Calculated properties

Within HSE06 + spin-orbit coupling, CuAlGeSe4 (I-4) is found to have an intrinsic thermopower at 900 K of -388 uV/K. Within HISS, Ruddlesden–Popper SRO327 (I4/mmm, No. 139) (-2% biaxial strain in the (110) plane) is found to have a theoretical band-gap energy of 0.00 eV. CaAu4P2 (R-3m) was studied in MACE-MPA-0 (machine-learned potential), where its heat of formation equals -0.21 eV per atom. Within PET-OMAD-S (machine-learned potential), TaVSn2 (I4mm) (at 3 GPa) is found to have a minimum optical phonon frequency ω_min at the Γ point (imaginary modes negative) of 72.09 cm⁻¹. trigonal Cl7TeZr3 (P3m1, No. 156) was studied in r2SCAN+rVV10, where its ΔV_vac across the monolayer equals 0.23 eV, its layer thickness d (between outermost atomic centres) equals 3.67 angstrom, its interlayer spacing in the crystal equals 6.60 angstrom and its minimum interatomic separation between neighbouring layers equals 3.65 angstrom. orthorhombic CuOSc3 (Cmcm, No. 63) was studied in r²SCAN, where its Sc root mean square displacement (1D RMSD) at 298 K equals 0.078 angstrom, its Cu root mean square displacement (1D RMSD) at 298 K equals 0.095 angstrom and its O root mean square displacement (1D RMSD) at 298 K equals 0.080 angstrom. Within r2SCAN+rVV10, orthorhombic InTe3Y (Ama2, No. 40) is found to have a volume per atom of 37.7 Å³/atom. Within r²SCAN, orthorhombic GaHfTa (Fmmm, No. 69) is found to have a real part of the dielectric function at 633 nm of 5.2 and an imaginary dielectric function ε2(633 nm) of 18.